| Formula | Symmetry | Method | Result |
|---|---|---|---|
| AuAg2 | P-3m1 | PBEsol | unit cell volume 50.18 Å³; number of atoms in the cell 3 |
| AlW2 | I4/mmm | r2SCAN+SOC | unit cell volume 93.14 Å³; number of formula units Z 2 |
| ZnNi3B | Pmma | r2SCAN | unit cell volume (Z = 2) 99.00 Å³ |
| Cs2RbAgF6 | Fm-3m | r2SCANh | unit cell volume (Z = 4) 825.2 Å³ |
| NiCo5Te8 | F-43m | MACE-MPA-0 (machine-learned potential) | unit cell volume 1185 Å³; number of atoms in the cell 56 |
| BaSr2Ag3O6 | C2/m | BEEF-vdW | unit cell volume (24 atoms) 392.2 Å³; volume per atom 16.34 Å³ |
| Tl2NaAsO4 | P2_1/m | r2SCAN | unit cell volume 277.8 Å³; number of formula units Z 2 |
| In2Sc4O9 | P321 | HSE06 | unit cell volume 359.4 Å³; number of atoms in the cell 30; volume per atom 11.98 Å³ |
| GaSc3O | Pm-3m | LAK | unit cell volume (5 atoms) 84.67 Å³; volume per atom 16.93 Å³ |
| CaPb2As2 | P-3m1 | r2SCAN+rVV10 | unit cell volume (5 atoms) 145.1 Å³; volume per atom 29.01 Å³ |
| Zr2CN | R-3m | r2SCAN | unit cell volume (hexagonal axes, Z = 3) 151.0 Å³ |
| fcc In | - | PBEsol | unit cell volume 100.7 Å³; number of atoms in the cell 4 |